Calculated properties

Task: estimate the r2SCAN+D3 result for melt-quenched amorphous Se0.63Ge0.37 (remark: a learned potential made the glass).
Answer: ΔE_form -0.185 eV atom⁻¹